Calculated properties

[DFT (r2SCAN)] CaMg2Rh (Cmcm): formation energy = -0.37 eV/atom
[r2SCAN+rVV10] InSnO2F (P4mm, No. 99): electron effective mass = 0.42 m_e